Simulation summary

formula & method & remark & work of separation W_sep [J m⁻²] \\
\hline
TiSi2(010) (Cmcm) grown on SrMg2N2(10-11) (P-3m1) & r²SCAN+rVV10 & this method failed a lab check: work of separation & 1.48 \\